crystal  space group  method  remark  result
Y5N3S2  R-3m  DFT (r2SCAN)  -  volume of the conventional unit cell (hexagonal axes, Z = 3) 512.7 Å³
Ag2CdZn3AlGaS8  P1  SevenNet-l3i5 (machine-learned potential)  -  volume of the conventional unit cell 348.7 Å³; number of formula units Z 1
orthorhombic Al2CO  Pna21  r2SCAN+rVV10  -  volume of the conventional unit cell 177.1 Å³; number of atoms in the cell 16; volume per atom 11.07 Å³
HfAs  Fm-3m  DFT (r2SCAN)  -  volume of the conventional unit cell 157.4 Å³; number of formula units Z 4; volume per atom 19.67 Å³
monoclinic O5Pb3Zr  P21/m  r2SCAN+rVV10  -  volume of the conventional unit cell (36 atoms) 629.3 Å³
Ca6P2NS  P21/c  DFT (r2SCAN)  -  volume of the conventional unit cell (Z = 2) 470.8 Å³
orthorhombic B6TiV2  Cmmm  DFT-PBEsol  -  volume of the conventional unit cell 142.0 Å³; number of atoms in the cell 18
tetragonal AlLiS2  I-42d  hybrid DFT (HSE06)  -  volume of the conventional unit cell 315.7 Å³; number of formula units Z 4; volume per atom 19.73 Å³
RuIr4Pd2Hg3Ga6  Pmmm  DFT (r2SCAN)  -  volume of the conventional unit cell (Z = 1) 249.8 Å³; volume per atom 15.61 Å³
orthorhombic AlFeMgO4  Imma  PET-OMat-S (machine-learned potential)  not the ground state  volume of the conventional unit cell (Z = 4) 286.3 Å³
monoclinic Ge2MgO4Zn  Cm  DFT (r2SCAN)  -  volume of the conventional unit cell (32 atoms) 412.3 Å³
monoclinic Cd2InNaS4  Cm  DFT (r2SCAN)  -  volume of the conventional unit cell 414.6 Å³; number of atoms in the cell 16